First-principles data

## YScO3/K0.5Na0.5Ta0.25Nb0.75O3 on YScO3(001)
a dielectric-dependent hybrid+SOC results
valence-band edge of the first layer above that of the second layer: -0.050 eV
calculated bandgap of the first layer: 6.718 eV
calculated bandgap of the second layer: 3.186 eV

## HfO2 (hafnium(IV) oxide) [Pca21, No. 29], V_O-V_O associate
DFT-HSE06 results
metastable ε(-/2-) − E_v: 5.18 eV
metastable E_c − ε(-/2-): 0.91 eV
metastable ε(2-/3-) − E_v: 5.51 eV
metastable E_c − ε(2-/3-): 0.57 eV
metastable ε(3-/4-) − E_v: 5.31 eV
metastable E_c − ε(3-/4-): 0.77 eV

## Pb2Bi2Te5 [P-3m1], at 300 K
r2SCAN+rVV10 results
size of cubic forces relative to harmonic forces in per cent for classical thermal motion: 22
100 × τ_4ph⁻¹/τ_total⁻¹ for heat-carrying modes: 17
percent of lattice heat conduction due to interband phonon tunneling: 7

## YNi6Al6 [Immm]
DFT-r2SCAN results
shear modulus G: 88.7 GPa
Young's modulus (Y): 223 GPa
Poisson's ratio ν: 0.26
ρ_calc: 5.77 g/cm3
hydrostatic bulk modulus: 152 GPa
universal anisotropy factor A_U: 0.47

## PdCuSb2 [P-3m1]
DFT-r2SCAN results
DOS at E_F with SOC: 0.40 per eV per atom

## AgGaTeSe [Cc, No. 9]
r2SCAN+rVV10 results
bulk modulus K: 54 GPa

## NbW [Pm-3m, No. 221]
PET-OMat-S (machine-learned potential) results
cell volume per atom: 17.1 Å³ per atom

## Sm2MnTiO6 [P21/c, No. 14]
r2SCAN+U results
5d-projected electron count per Sm site in the occupied bands: 1.2
mean energy of the filled samarium 5d states measured from the valence band edge: -4.23 eV
3d-projected electron count per Mn site in the occupied bands: 5.2
mean energy of the filled manganese 3d states measured from the valence band edge: -2.57 eV
3d-projected electron count per Ti site in the occupied bands: 1.9
mean energy of the filled titanium 3d states measured from the valence band edge: -4.55 eV

## Zn2V4O9 [P-1]
r2SCAN+U results
net magnetic moment μ: 0.40 μB/atom

## Y2ZrS5 [Pnma, No. 62]
DFT-r2SCAN results
energy above the ground-state hull: 0.0 meV/atom
cohesive energy: 5.77 eV per atom
ρ_calc: 4.36 g/cm3

## Nb2B3 [Cmcm, No. 63]
DFT-r2SCAN results
dω/dP of the highest-frequency phonon: 4.0 cm-1/GPa
mode Grüneisen parameter γ(ω_max): 1.46
minimum mode Grüneisen parameter γ_min (ω ≥ 50 cm-1): 1.15
K: 286 GPa

## wolframite-type nickel(II) molybdate
MACE-MPA-0+D3(BJ) (machine-learned potential) results
remark: not the ground state
minimum optical phonon frequency ω_min at the Γ point (imaginary modes negative): 103.0 1/cm